Crystal, Symmetry, measured, Theory, Result
Nd2CoMnO6, P21/c, -, r2SCAN+U, vibrational entropy (50 K) 12 J/(mol K); vibrational entropy (100 K) 47 J/(mol K); vibrational entropy (200 K) 129 J/(mol K); vibrational entropy (298 K) 200 J/(mol K); vibrational entropy (600 K) 353 J/(mol K); vibrational entropy (1000 K) 476 J/(mol K)
ScNi2Al5, Immm, -, r²SCAN, energy above hull 92 meV/atom; cohesive energy 4.42 eV/atom; states at Fermi level 0.29 per eV per atom; unenhanced Sommerfeld coefficient 5.52 mJ/(mol K²); density 3.98 g/cm³
Ca2IrZn, R3m, -, r2SCAN+rVV10, energy above hull 72 meV/atom; cohesive energy 3.75 eV/atom; states at Fermi level 0.65 per eV per atom; unenhanced Sommerfeld coefficient 6.08 mJ/(mol K²); density 5.10 g/cm³; formation energy with spin-orbit coupling -0.302 eV/atom
β-Ag2Te, P21/c, "cohesive energy 2.82 eV per atom (heats of formation), density 8.4 g/cm³ (hessite), formation enthalpy -36 kJ/mol (298.15 K)", r²SCAN, energy above hull 9 meV/atom; cohesive energy 2.76 eV/atom; states at Fermi level 0.013 per eV per atom; unenhanced Sommerfeld coefficient 0.09 mJ/(mol K²); density 8.24 g/cm³; formation energy with spin-orbit coupling -0.088 eV/atom